Computed values

Ta₆CN₅ [#38] | PET-MAD-S 1.6 (machine-learned potential) | unit cell volume (24 atoms) 277.6 Å³ | volume per atom 11.57 Å³
Al3P2As [C2/c] | r²SCAN | unit cell volume (24 atoms) 401.2 Å³